{"formula": "TaCo3", "sg": "#194", "xc": "PBEsol", "N(E) within ~0.2 eV of EF [states/eV per atom]": 0.908}
{"formula": "Nb3Fe", "sg": "#123", "xc": "AM05", "N(E) within ~0.2 eV of EF [states/eV per atom]": 0.799, "Fermi velocity averaged over the Fermi surface [10⁵ m/s]": 4.270, "spin polarization near EF [%]": 18.46, "largest atomic spin magnetic moment [Bohr magnetons]": 0.813}
{"formula": "CuSiP2", "sg": "#122", "case": "uniaxial strain ∥ [100]: -3.6%", "xc": "PBEsol", "N(E) within ~0.2 eV of EF [states/eV per atom]": 0.492, "strain energy per atom [meV/atom]": -0.383, "tension-positive uniaxial stress [GPa]": -0.227}
{"formula": "TaTiMo4", "sg": "#164", "xc": "GAM", "N(E) within ~0.2 eV of EF [states/eV per atom]": 0.904}
{"formula": "Rh2NiCuAl4", "sg": "#38", "case": "constrained to the Co2NiCuAl4 lattice", "xc": "HSE06", "N(E) within ~0.2 eV of EF [states/eV per atom]": 0.242}
{"formula": "PtNiCu2Al6", "sg": "#156", "case": "biaxial ε∥ = +0.5%, (0001) plane", "xc": "AM05", "N(E) within ~0.2 eV of EF [states/eV per atom]": 0.196}
{"formula": "Sr2ErPt4Ga3", "sg": "#115", "xc": "PBEsol", "N(E) within ~0.2 eV of EF [states/eV per atom]": 1.018, "spin polarization near EF [%]": -50.24, "largest atomic spin magnetic moment [Bohr magnetons]": 2.556}
{"formula": "Nb6CuAsP", "sg": "#174", "case": "+2.4% biaxial strain parallel to (0001), zero out-of-plane strain", "xc": "HSE06", "N(E) within ~0.2 eV of EF [states/eV per atom]": 0.630, "strain energy per atom [meV/atom]": 21.27, "half-trace of the in-plane stress tensor (compression negative) [GPa]": 8.618}
{"formula": "Ca2MgHgBi4", "sg": "#119", "xc": "SOGGA", "remark": "doubtful: the k-mesh, or the interpolation on it, may be too coarse", "N(E) within ~0.2 eV of EF [states/eV per atom]": 0.205}
{"formula": "TiWNiCu", "sg": "Pm", "xc": "EV93", "N(E) within ~0.2 eV of EF [states/eV per atom]": 0.661}
{"formula": "Sb2Ga2Se3Te3", "sg": "#160", "xc": "r²SCAN+D3(BJ)", "N(E) within ~0.2 eV of EF [states/eV per atom]": 0.105}
{"formula": "AlB2-type NbB2", "sg": "#191", "xc": "optB88-vdW", "N(E) within ~0.2 eV of EF [states/eV per atom]": 0.359, "Fermi velocity averaged over the Fermi surface [10⁵ m/s]": 7.982, "Hill shear modulus [GPa]": 194.0, "Young's modulus (Voigt–Reuss–Hill average) [GPa]": 473.6, "C11 [GPa]": 574.3, "C12 [GPa]": 116.0, "measured": "Young's modulus = 637 GPa (298 K)"}